Calculated properties

When zinc blende GaSb is calculated with rev-vdW-DF2, the unit cell volume (Z = 4) is 241.2 Å³.
When cubic CeRu₄P₁₂ (cerium ruthenium phosphide) (Im-3, #204) is calculated with revPBE+D3, the unit cell volume (Z = 2) is 502.5 Å³.
When RhSn (R-3m) is calculated with DFT (PBEsol), the unit cell volume (hexagonal axes) is 104.6 Å³, the number of atoms in the cell is 6 and the volume per atom is 17.44 Å³.
We ran r²SCAN+rVV10 on KLiSi2O5 (P21) and found that its unit cell volume (Z = 2) is 230.2 Å³ and its volume per atom is 12.79 Å³.